Crystal & Symmetry & Case & Theory & Remark & Result \\
\hline
beta-TaON & P21/c & N on O's site & r²SCAN with HSE06 band edges & further charges may be stable & zero-phonon line energy E_ZPL for capture of an electron by the defect with charge 0 2.18 eV; relaxation energy for electron capture in charge state 0 0.61 eV; average phonon energy for electron capture in charge state 0 53 meV; lower limit of the Huang-Rhys parameter for electron capture at q = 0 11.5; classical nonradiative multiphonon (NMP) barrier for electron capture in charge state 0 1.01 eV; emission peak energy for radiative electron capture in charge state 0 1.57 eV \\
O1-nickel dioxide & #164 & O-site vacancy & r²SCAN+rVV10 with HSE06 band edges & - & zero-phonon line energy E_ZPL for capture of an electron by the defect with charge +1 1.55 eV; relaxation energy for electron capture in charge state +1 0.12 eV; emission peak energy for radiative electron capture in charge state +1 1.43 eV; spectral width of the emission at T = 300 K (e⁻ capture, initial q = +1) 0.18 eV \\
Ag2SiO3 (silver metasilicate) & #19 & Al substituting for Si & r²SCAN with HSE06 band edges & further charges may be stable & zero-phonon line energy E_ZPL for capture of an electron by the defect with charge 0 1.22 eV; relaxation energy for electron capture in charge state 0 0.54 eV; average phonon energy for electron capture in charge state 0 60 meV; lower limit of the Huang-Rhys parameter for electron capture at q = 0 9.1; classical nonradiative multiphonon (NMP) barrier for electron capture in charge state 0 0.21 eV; emission peak energy for radiative electron capture in charge state 0 0.68 eV \\
alpha-alumina & - & interstitial Ru & r²SCAN with HSE06 band edges & further charges may be stable & no-phonon line energy for hole trapping by the defect in charge state +1 5.49 eV; relaxation energy for hole capture in charge state +1 1.67 eV; mean phonon energy E_ph for capture of a hole by the +1 charge state 80 meV; lower bound on the HR factor for hole capture at charge +1 21.0; classical barrier ΔE_b for non-radiative hole capture in the +1 charge state 2.18 eV; photoluminescence peak energy for radiative recombination of a valence-band hole with the defect in charge state +1 3.82 eV \\
Sr3BO3P & #194 & B-site vacancy & r²SCAN with HSE06 band edges & further charges may be stable & no-phonon line energy for hole trapping by the defect in charge state -3 1.62 eV; relaxation energy for hole capture in charge state -3 0.71 eV; mean phonon energy E_ph for capture of a hole by the -3 charge state 37 meV; lower bound on the HR factor for hole capture at charge -3 19.2; classical barrier ΔE_b for non-radiative hole capture in the -3 charge state 0.29 eV; photoluminescence peak energy for radiative recombination of a valence-band hole with the defect in charge state -3 0.91 eV \\
WSeS (tungsten sulfoselenide) & #187 & W-site vacancy, crystallographic site 1d, x/a = 1/3, y/b = 2/3, z/c = 0.5 & r²SCAN+rVV10 with HSE06 band edges & - & no-phonon line energy for hole trapping by the defect in charge state -1 0.78 eV; relaxation energy for hole capture in charge state -1 0.07 eV; photoluminescence peak energy for radiative recombination of a valence-band hole with the defect in charge state -1 0.71 eV; emission linewidth at 300 K for hole capture by the -1 charge state 0.15 eV \\
H-type La2Si2O7 & P-1 & C on O's site, site 2i at 0.3 0.9 0.98 & hybrid DFT (HSE06) & further charges may be stable & no-phonon line energy for hole trapping by the defect in charge state -1 3.50 eV; relaxation energy for hole capture in charge state -1 2.05 eV; mean phonon energy E_ph for capture of a hole by the -1 charge state 46 meV; lower bound on the HR factor for hole capture at charge -1 45.0; classical barrier ΔE_b for non-radiative hole capture in the -1 charge state 0.26 eV; photoluminescence peak energy for radiative recombination of a valence-band hole with the defect in charge state -1 1.45 eV \\
CdZn3Se4 & Amm2 & interstitial Se & r²SCAN+rVV10 with HSE06 band edges & - & zero-phonon line energy E_ZPL for capture of an electron by the defect with charge +1 1.84 eV; relaxation energy for electron capture in charge state +1 0.31 eV; average phonon energy for electron capture in charge state +1 22 meV; lower limit of the Huang-Rhys parameter for electron capture at q = +1 14.3; classical nonradiative multiphonon (NMP) barrier for electron capture in charge state +1 1.90 eV; emission peak energy for radiative electron capture in charge state +1 1.53 eV \\
TlKO2 & #166 & native O interstitial & r²SCAN with HSE06 band edges & - & zero-phonon line energy E_ZPL for capture of an electron by the defect with charge +1 1.09 eV; relaxation energy for electron capture in charge state +1 0.63 eV \\
orthorhombic-I ZrO2 & Pbca & Cr on Zr's site & r²SCAN with HSE06 band edges & - & zero-phonon line energy E_ZPL for capture of an electron by the defect with charge 0 3.24 eV; relaxation energy for electron capture in charge state 0 1.17 eV; average phonon energy for electron capture in charge state 0 61 meV; lower limit of the Huang-Rhys parameter for electron capture at q = 0 19.3; classical nonradiative multiphonon (NMP) barrier for electron capture in charge state 0 0.91 eV; emission peak energy for radiative electron capture in charge state 0 2.07 eV \\
Ba3BO3As & #194 & N substituting for O & r²SCAN with HSE06 band edges & further charges may be stable & zero-phonon line energy E_ZPL for capture of an electron by the defect with charge 0 1.66 eV; relaxation energy for electron capture in charge state 0 0.65 eV; average phonon energy for electron capture in charge state 0 65 meV; lower limit of the Huang-Rhys parameter for electron capture at q = 0 10.0; emission peak energy for radiative electron capture in charge state 0 1.01 eV \\
Ga3InN4 & #8 & antisite N on the Ga sublattice, position 2a, x/a = 0.5, y/b = 0, z/c = 0.5 & r²SCAN with HSE06 band edges & further charges may be stable & zero-phonon line energy E_ZPL for capture of an electron by the defect with charge +2 1.42 eV; relaxation energy for electron capture in charge state +2 0.38 eV; average phonon energy for electron capture in charge state +2 70 meV; lower limit of the Huang-Rhys parameter for electron capture at q = +2 5.4; classical nonradiative multiphonon (NMP) barrier for electron capture in charge state +2 0.71 eV; emission peak energy for radiative electron capture in charge state +2 1.04 eV \\
rhombohedral LaOF & R-3m & O vacancy & r²SCAN with HSE06 band edges & further charges may be stable & no-phonon line energy for hole trapping by the defect in charge state +1 3.50 eV; relaxation energy for hole capture in charge state +1 1.15 eV; mean phonon energy E_ph for capture of a hole by the +1 charge state 39 meV; lower bound on the HR factor for hole capture at charge +1 29.7; classical barrier ΔE_b for non-radiative hole capture in the +1 charge state 1.19 eV; photoluminescence peak energy for radiative recombination of a valence-band hole with the defect in charge state +1 2.34 eV \\
BaLiAs & #187 & Mg substituting for Li & r²SCAN+rVV10 with HSE06 band edges & - & no-phonon line energy for hole trapping by the defect in charge state 0 0.95 eV; relaxation energy for hole capture in charge state 0 0.38 eV; mean phonon energy E_ph for capture of a hole by the 0 charge state 28 meV; lower bound on the HR factor for hole capture at charge 0 13.3; classical barrier ΔE_b for non-radiative hole capture in the 0 charge state 0.22 eV; photoluminescence peak energy for radiative recombination of a valence-band hole with the defect in charge state 0 0.57 eV \\
Ba4SeS3 & Cmmm & K on Ba's site, site 4g at 0.24 0 0 & r²SCAN+rVV10 with HSE06 band edges & further charges may be stable & zero-phonon line energy E_ZPL for capture of an electron by the defect with charge 0 2.44 eV; relaxation energy for electron capture in charge state 0 0.49 eV; average phonon energy for electron capture in charge state 0 20 meV; lower limit of the Huang-Rhys parameter for electron capture at q = 0 25.0; classical nonradiative multiphonon (NMP) barrier for electron capture in charge state 0 1.96 eV; emission peak energy for radiative electron capture in charge state 0 1.96 eV \\
Be2SeS & #122 & Se-site vacancy & r²SCAN with HSE06 band edges & further charges may be stable & no-phonon line energy for hole trapping by the defect in charge state +1 1.96 eV; relaxation energy for hole capture in charge state +1 0.87 eV; mean phonon energy E_ph for capture of a hole by the +1 charge state 48 meV; lower bound on the HR factor for hole capture at charge +1 18.0; classical barrier ΔE_b for non-radiative hole capture in the +1 charge state 0.35 eV \\
SiSe2 (silicon diselenide) & #122 & N substituting for Se & r²SCAN+rVV10 with HSE06 band edges & further charges may be stable & zero-phonon line energy E_ZPL for capture of an electron by the defect with charge 0 2.71 eV; relaxation energy for electron capture in charge state 0 0.36 eV; average phonon energy for electron capture in charge state 0 37 meV; lower limit of the Huang-Rhys parameter for electron capture at q = 0 9.7; classical nonradiative multiphonon (NMP) barrier for electron capture in charge state 0 3.82 eV; emission peak energy for radiative electron capture in charge state 0 2.35 eV \\
Zr3GeO8 & #121 & Cl substituting for O, on the 8i (0.21, 0.21, 0.41) site & r²SCAN with HSE06 band edges & further charges may be stable & no-phonon line energy for hole trapping by the defect in charge state 0 4.95 eV; relaxation energy for hole capture in charge state 0 0.72 eV; mean phonon energy E_ph for capture of a hole by the 0 charge state 72 meV; lower bound on the HR factor for hole capture at charge 0 10.1; classical barrier ΔE_b for non-radiative hole capture in the 0 charge state 6.15 eV; photoluminescence peak energy for radiative recombination of a valence-band hole with the defect in charge state 0 4.22 eV \\
CaFe2O4-type Co2CaO4 & - & Cl substituting for O, 4c lattice site at (0.3, 0.25, 0.85) in reduced coordinates & r²SCAN with HSE06 band edges & further charges may be stable & no-phonon line energy for hole trapping by the defect in charge state 0 2.42 eV; relaxation energy for hole capture in charge state 0 0.29 eV; mean phonon energy E_ph for capture of a hole by the 0 charge state 56 meV; photoluminescence peak energy for radiative recombination of a valence-band hole with the defect in charge state 0 2.14 eV \\
β-silicon triboride & - & C substituting for Si, on the 8i (0.23, 0.25, 0.56) site & r²SCAN with HSE06 band edges & - & no-phonon line energy for hole trapping by the defect in charge state -1 1.70 eV; relaxation energy for hole capture in charge state -1 0.36 eV; mean phonon energy E_ph for capture of a hole by the -1 charge state 51 meV; lower bound on the HR factor for hole capture at charge -1 7.1; classical barrier ΔE_b for non-radiative hole capture in the -1 charge state 1.22 eV; photoluminescence peak energy for radiative recombination of a valence-band hole with the defect in charge state -1 1.33 eV \\
Ba3ScCO3F7 & #63 & O-site vacancy, Wyckoff site 8g, x = 0.1, y = 0.59, z = 0.25 & r²SCAN with HSE06 band edges & further charges may be stable & zero-phonon line energy E_ZPL for capture of an electron by the defect with charge +1 4.13 eV; relaxation energy for electron capture in charge state +1 2.10 eV; average phonon energy for electron capture in charge state +1 99 meV; lower limit of the Huang-Rhys parameter for electron capture at q = +1 21.2; classical nonradiative multiphonon (NMP) barrier for electron capture in charge state +1 0.49 eV; emission peak energy for radiative electron capture in charge state +1 2.03 eV \\
Ba3(AsO4)2 & R-3m & O vacancy, site 18h at 0.16 0.84 0.57 & r²SCAN with HSE06 band edges & further charges may be stable & zero-phonon line energy E_ZPL for capture of an electron by the defect with charge +2 3.47 eV; relaxation energy for electron capture in charge state +2 2.82 eV; average phonon energy for electron capture in charge state +2 27 meV; lower limit of the Huang-Rhys parameter for electron capture at q = +2 103.6; classical nonradiative multiphonon (NMP) barrier for electron capture in charge state +2 0.04 eV \\
CaYCuTeSe2 & Cmcm & Zr on Y's site & r²SCAN+rVV10 with HSE06 band edges & further charges may be stable & no-phonon line energy for hole trapping by the defect in charge state 0 0.96 eV; relaxation energy for hole capture in charge state 0 0.28 eV; mean phonon energy E_ph for capture of a hole by the 0 charge state 22 meV; lower bound on the HR factor for hole capture at charge 0 12.7; classical barrier ΔE_b for non-radiative hole capture in the 0 charge state 0.42 eV; photoluminescence peak energy for radiative recombination of a valence-band hole with the defect in charge state 0 0.68 eV \\
2H-molybdenum disulfide & - & S-site vacancy & hybrid DFT (HSE06) & The perfect crystal gains by a distortion that a defect or a carrier set off in another calculation, so it is probably unstable at 0 K, and these numbers are for the undistorted form & no-phonon line energy for hole trapping by the defect in charge state -1 0.86 eV; relaxation energy for hole capture in charge state -1 0.08 eV; photoluminescence peak energy for radiative recombination of a valence-band hole with the defect in charge state -1 0.78 eV; emission linewidth at 300 K for hole capture by the -1 charge state 0.15 eV \\